Calculated properties

sodium zinc fluoride in Im$\bar{3}$, no. 204 by r²SCAN -> net magnetic moment 0.00 μB/formula unit
Ag$_6$TiLa in P3m1, no. 156 by r²SCAN -> net magnetic moment 0.00 μB/formula unit
W$_3$ZrScC$_5$ in Pmn2$_1$, no. 31 by r²SCAN -> net magnetic moment 0.00 μB/formula unit
pentavanadium trisilicide in I4/mcm, no. 140 by revPBE -> net magnetic moment 0.00 μB/formula unit